First-principles data

Calculations on monoclinic AuMnTe4 (C2/m, No. 12) with r²SCAN+rVV10 yield an energy above the hull (EAH) of 31 meV per atom, an atomization energy per atom of 3.09 eV atom⁻¹, a DOS at EF of 0.38 per eV per atom, a band-structure Sommerfeld coefficient γ_band of 5.40 mJ/(mol K²), a mass per unit volume of 7.90 g/cm³ and a formation energy E_f calculated with spin–orbit coupling (SOC) of -0.208 eV atom⁻¹.
Calculations on hexagonal FeTaB (P-62m, No. 189) with DFT-r2SCAN yield a vib. entropy (50 K) of 2.7 J/(mol K), a vib. entropy (100 K) of 14.1 J/(mol K), a vib. entropy (200 K) of 40.2 J/(mol K), a vib. entropy (298 K) of 62.1 J/(mol K), a vib. entropy (600 K) of 108.6 J/(mol K) and a vib. entropy (1000 K) of 145.2 J/(mol K).